Calculated properties

According to PBEsol, BaAgAu2Ga [I-4m2] has a formation energy of -0.44 eV per atom.
According to r2SCAN+rVV10, B<sub>2</sub>Br<sub>8</sub>CsLi [R-3, no. 148] has a formation energy of -1.02 eV per atom.
According to r2SCAN0, CuSO4 [Pnma] has a formation energy of -1.37 eV per atom. As measured, it has a formation enthalpy of -769.9 kJ/mol (orthorhombic, 298 K).
According to r2SCAN, La<sub>2</sub>Nb<sub>2</sub>O<sub>12</sub>SrW [I4<sub>1</sub>/a, no. 88] has a formation energy of -3.23 eV per atom.
At the PBEsol level, Br<sub>4</sub>IInK<sub>4</sub> [I4/m, no. 87] shows a formation energy of -1.57 eV per atom.
According to r2SCAN+U+rVV10, MnMo<sub>2</sub>O<sub>8</sub> [P-1, no. 2] has a formation energy of -1.81 eV per atom.
At the MACE-MPA-0 (machine-learned potential) level, LaZrN2 [R-3m] shows a formation energy of -1.59 eV per atom.
According to r2SCAN+D3(BJ), As<sub>3</sub>Cu<sub>2</sub>PY<sub>2</sub>Zn<sub>2</sub> [Cm, no. 8] has a formation energy of -0.84 eV per atom.
At the r2SCAN level, FeNi<sub>15</sub>Zn<sub>4</sub> [P4/mmm, no. 123] shows a formation energy of -0.11 eV per atom.
At the r2SCAN+rVV10 level, iridium hexafluoride (IrF<sub>6</sub>) [Pnma, no. 62] shows a formation energy of -1.65 eV per atom. Experiment gives IrF6 (Pnma) a formation enthalpy of -580 kJ/mol, or -0.859 eV/atom (orthorhombic).
At the r2SCAN+rVV10 level, Cu<sub>2</sub>Se<sub>2</sub>SiTe<sub>2</sub>Zn [C2, no. 5] shows a formation energy of -0.32 eV per atom.
At the r2SCAN level, N<sub>5</sub>Ti<sub>4</sub>V [C2/m, no. 12] shows a formation energy of -1.81 eV per atom.
According to r2SCAN+U, FeMgO<sub>3</sub> [Pnma, no. 62] has a formation energy of -1.96 eV per atom.
According to r2SCAN+rVV10, AgHg<sub>2</sub>InSe<sub>4</sub> [Cm, no. 8] has a formation energy of -0.35 eV per atom.
At the r2SCAN level, MnNi2Pt3 [Cmmm] shows a formation energy of -0.33 eV per atom.
At the r2SCAN level, AgGeIn<sub>2</sub>Sr [I4mm, no. 107] shows a formation energy of -0.42 eV per atom.
According to r2SCAN+rVV10, InAlTe2 [I4/mcm] has a formation energy of -0.45 eV per atom.
At the r2SCAN level, gallium(III) telluride (Ga<sub>2</sub>Te<sub>3</sub>) [Cc, no. 9] shows a formation energy of -0.40 eV per atom. As measured, Ga2Te3 (α, F-43m) has a formation enthalpy of -0.495 eV/atom.
According to r2SCAN+rVV10, H<sub>2</sub>SiSr<sub>3</sub> [Cmcm, no. 63] has a formation energy of -0.53 eV per atom.
At the r2SCAN level, LaAu9Ga3 [C2/m] shows a formation energy of -0.33 eV per atom.
According to PBEsol, HgS<sub>2</sub>Tl<sub>4</sub> [P-1, no. 2] (remark: doubtful: it relaxed to a cell whose proportions differ from the given one's by over 8%) has a formation energy of -0.23 eV per atom.
At the r2SCAN level, CaGaInSc [P4mm, no. 99] shows a formation energy of -0.54 eV per atom.
According to r2SCAN, Au<sub>4</sub>Cu<sub>2</sub>Zn<sub>5</sub> [P2/m, no. 10] has a formation energy of -0.14 eV per atom.
According to r2SCAN, Pd<sub>4</sub>RuTi<sub>5</sub> [P4/mmm, no. 123] has a formation energy of -0.57 eV per atom.